Calculated properties

When Ba2Au3AlGe4 [P-4m2] is calculated with DFT (r2SCAN), the hull distance is 56 meV/atom, the cohesive energy per atom is 3.87 eV per atom, the density of states at the Fermi energy is 0.35 per eV per atom, the unrenormalized Sommerfeld coefficient γ_0 is 8.1 mJ/(mol K²), the ρ_calc is 8.71 g/cm3 and the DFT+SOC formation energy is -0.537 eV per atom.

We ran DFT (r2SCAN) on L12 Fe3Ga [Pm-3m, no. 221] and found that its hull distance is 0.0 meV/atom, its cohesive energy per atom is 4.33 eV per atom, its density of states at the Fermi energy is 0.39 per eV per atom, its unrenormalized Sommerfeld coefficient γ_0 is 3.68 mJ/(mol K²) and its ρ_calc is 8.16 g/cm3.

We ran DFT (r2SCAN) on tetragonal zirconium indium antimonide (Zr5InSb2) [I4/mcm, no. 140] and found that its hull distance is 0.0 meV/atom, its cohesive energy per atom is 5.18 eV per atom, its density of states at the Fermi energy is 0.55 per eV per atom, its unrenormalized Sommerfeld coefficient γ_0 is 10.48 mJ/(mol K²), its ρ_calc is 7.58 g/cm3 and its DFT+SOC formation energy is -0.692 eV per atom.

When MgPd6Bi [P4/mmm] is calculated with DFT (r2SCAN), the hull distance is 0.0 meV/atom, the cohesive energy per atom is 3.95 eV per atom, the density of states at the Fermi energy is 0.52 per eV per atom, the unrenormalized Sommerfeld coefficient γ_0 is 9.84 mJ/(mol K²), the ρ_calc is 11.18 g/cm3 and the DFT+SOC formation energy is -0.341 eV per atom.

When Co2RhPt3 [Cmmm] is calculated with DFT (r2SCAN), the hull distance is 11 meV/atom, the cohesive energy per atom is 5.43 eV per atom, the density of states at the Fermi energy is 0.67 per eV per atom, the unrenormalized Sommerfeld coefficient γ_0 is 9.48 mJ/(mol K²), the ρ_calc is 16.12 g/cm3 and the DFT+SOC formation energy is -0.102 eV per atom.

When Mg3Pd6Al [P21/m] is calculated with DFT (r2SCAN), the hull distance is 58 meV/atom, the cohesive energy per atom is 4.03 eV per atom, the density of states at the Fermi energy is 0.30 per eV per atom, the unrenormalized Sommerfeld coefficient γ_0 is 7.2 mJ/(mol K²) and the ρ_calc is 8.08 g/cm3.

We ran DFT (r2SCAN) on La2MgIn [P4/mmm] and found that its hull distance is 26 meV/atom, its cohesive energy per atom is 3.39 eV per atom, its density of states at the Fermi energy is 0.86 per eV per atom, its unrenormalized Sommerfeld coefficient γ_0 is 8.12 mJ/(mol K²) and its ρ_calc is 5.54 g/cm3.

When tetragonal V-Mo-Ru compound V14MoRu [P4/mmm, no. 123] is calculated with DFT (r2SCAN), the hull distance is 13 meV/atom, the cohesive energy per atom is 4.95 eV per atom, the density of states at the Fermi energy is 1.32 per eV per atom, the unrenormalized Sommerfeld coefficient γ_0 is 49.9 mJ/(mol K²) and the ρ_calc is 7.06 g/cm3.